First-principles data

[r²SCAN] LiY2GaO (P4/mmm), (101) surface: surface energy = 1.21 J/m²
[r²SCAN] orthorhombic GdTiO3, (010) surface: surface energy = 1.55 J/m²
[r²SCAN] LuFe4B (P6/mmm), (10-10) surface: surface energy = 2.26 J/m²
[GGA-PBEsol] SrNi2Ge (P6_3/mmc), (11-24) surface, no spin: surface energy = 1.21 J/m²
[r²SCAN] Cu3Au-type Mn3Sb, (111) surface: surface energy = 0.95 J/m²
[r2SCAN+rVV10] Cs4Fe3AuAl3H18 (P-1), (1-20) surface, no spin: surface energy = 0.26 J/m²
[r²SCAN] AgBSe2 (I-42d), (110) surface, Se termination above AgB: surface energy = 0.18 J/m²
[DFT-LDA] BiGaSe3 (P2_1/m), (010) surface, 3.9 Å film (remark: doubtful: it includes the strain energy of another functional's geometry): surface energy = 0.28 J/m²